When Zr4NiCo in I422 is calculated with PBEsol+DMFT, the linear specific heat coefficient γ is 18.438 mJ/(mol K²).

When Co$_2$Cr in Cm (P = 4 GPa) is calculated with PBEsol+DMFT, the linear specific heat coefficient γ is 14.523 mJ/(mol K²).